First-principles data

formula	space group	functional	result
scheelite YNbO4	-	r2SCAN meta-GGA	unit cell volume (Z = 4) 296.7 Å³
Ni2FePdO6	R3	r2SCAN+U	unit cell volume (hexagonal axes) 300.6 Å³; number of formula units Z 3; volume per atom 10.02 Å³
SrMnGe	P4/nmm, tetragonal	DFT (PBEsol)	unit cell volume 142.5 Å³; number of atoms in the cell 6
zinc blende SnGe	-	DFT (PBE)	unit cell volume 239.4 Å³; number of formula units Z 4
NaInI2	R-3m, rhombohedral	r2SCAN meta-GGA	unit cell volume (hexagonal axes, 12 atoms) 459.6 Å³; volume per atom 38.30 Å³
Sn3Ge4C	P-43m, cubic	PET-MAD-S 1.6 (machine-learned potential)	unit cell volume (Z = 1) 189.0 Å³
Mn3Rh4Bi	R-3m	DFT (PBE)	unit cell volume (hexagonal axes, Z = 3) 370.6 Å³
SbGaSe2Te	R3m, rhombohedral	r2SCAN+rVV10	unit cell volume (hexagonal axes, Z = 3) 398.5 Å³
YSc4Si4	P212121, orthorhombic	r2SCAN meta-GGA	unit cell volume 709.9 Å³; number of formula units Z 4
SrYAgS2Se	Cmcm	HSE06 hybrid DFT	unit cell volume 586.6 Å³; number of atoms in the cell 24
Y4Pd4AlBi	P4/m, tetragonal	DFT (PBE)	unit cell volume 224.1 Å³; number of formula units Z 1; volume per atom 22.41 Å³
Ti2Ni2Sn	P42/mnm, tetragonal	r2SCAN meta-GGA	unit cell volume 293.6 Å³; number of atoms in the cell 20
SrZn3	Pmmn, orthorhombic	r2SCAN meta-GGA	unit cell volume (8 atoms) 178.3 Å³
Ba2C2Br	C2/c, monoclinic	DFT (PBEsol)	unit cell volume 538.9 Å³; number of atoms in the cell 20
Au7Ni2	P-31m, trigonal	EAM (force field)	unit cell volume (9 atoms) 142.4 Å³
Nb5Se8	C2/m, monoclinic	DFT-LDA	unit cell volume 507.3 Å³; number of formula units Z 2
LaAu2Ge2	I4/mmm, tetragonal	HSE06 hybrid DFT	unit cell volume (Z = 2) 208.4 Å³; volume per atom 20.84 Å³
C2S2Cl4	P21/c, monoclinic	r2SCAN+D4	unit cell volume 353.8 Å³; number of formula units Z 2
Pt6Ga8Si	R-3	PET-MAD-S 1.6 (machine-learned potential)	unit cell volume (hexagonal axes, Z = 3) 731.3 Å³
La3Au2	R-3c, rhombohedral	PET-OMAD-S (machine-learned potential)	unit cell volume (hexagonal axes, 30 atoms) 860.4 Å³
ZrIr4Be	P4/nmm	r2SCAN meta-GGA	unit cell volume 167.6 Å³; number of atoms in the cell 12
HgGa6SiAs8	F-43m, cubic	r2SCAN+rVV10	unit cell volume (64 atoms) 1478 Å³; volume per atom 23.10 Å³
L12 MnPt3	Pm-3m, cubic	HSE06 hybrid DFT	unit cell volume (4 atoms) 60.15 Å³
rock salt CdTe	Fm-3m, cubic	DFT (PBE)	unit cell volume (8 atoms) 230.4 Å³; volume per atom 28.80 Å³
Cd2SeS	I-42d	HSE06+D3	unit cell volume 416.6 Å³; number of formula units Z 4
Ti3MoAl2	Cmmm	r2SCAN+SOC	unit cell volume 191.5 Å³; number of formula units Z 2; volume per atom 15.96 Å³
Fe6Al3VSi2	Cmmm	r2SCAN meta-GGA	unit cell volume (Z = 2) 263.0 Å³; volume per atom 10.96 Å³
LaIr2Si2	I4/mmm	DFT (PBEsol)	unit cell volume (Z = 2) 172.4 Å³
Ga2O3	Pnnm	HSE06 hybrid DFT	unit cell volume (Z = 2) 151.4 Å³
Sc4PdPtAl2	Pmm2, orthorhombic	PET-OMat-S (machine-learned potential)	unit cell volume (Z = 1) 157.0 Å³; volume per atom 19.62 Å³
CoAgCu2Al6	P3m1, trigonal	HSE03+SOC	unit cell volume (Z = 1) 150.0 Å³; volume per atom 15.00 Å³
Mg4AuAl	I422, tetragonal	PET-OMAD-S (machine-learned potential)	unit cell volume 241.6 Å³; number of atoms in the cell 12